Simulation summary

## tetragonal PaOTe (P4/nmm)
r2SCAN+rVV10 results
computed VBM–CBM gap: 0.00 eV